HSE06 gives Mg on Si's site next to interstitial C in 4H-SiC in P63mc (remark: Mg_Si–C_i(+2) can rearrange into a lower defect; Mg_Si–C_i can rearrange into a lower defect) a binding energy of the complex for p-type limit, EF = Ev (isolated defects minus complex) of 2.36 eV.

r2SCAN gives the Ga_{Si}–F_{i} complex in zinc-blende SiGe (atomically ordered alloy) (remark: Ga_Si–F_i can rearrange into a lower defect; F_i can rearrange into a lower defect) a binding energy of the complex for Ga_{Si}^1- + F_{i}^1- → (Ga_{Si}-F_{i})^2- (isolated defects minus complex) of -0.34 eV.

r2SCAN predicts that the Mg_{Zr}–Sr_{Zr} complex in baddeleyite (zirconium(IV) oxide) (remark: the host may rearrange around Mg_Zr–Sr_Zr(-2)) has a binding energy of the complex for Mg_{Zr}^0 + Sr_{Zr}^2- → (Mg_{Zr}-Sr_{Zr})^2- (isolated defects minus complex) of 1.25 eV.

PBE0 predicts that Ag on Zn's site next to Cl on O's site in wurtzite ZnO in P63mc has a binding energy of the complex for Ag_{Zn}^0 + Cl_{O}^1+ → (Ag_{Zn}-Cl_{O})^1+ (isolated defects minus complex) of 0.41 eV and a binding energy of the complex for Ag_{Zn}^1- + Cl_{O}^1+ → (Ag_{Zn}-Cl_{O})^0 (isolated defects minus complex) of 0.81 eV.